According to DFT-PBEsol, Na₂PtH₂ [No. 139] has a magnetic moment of 0.00 μB/formula unit.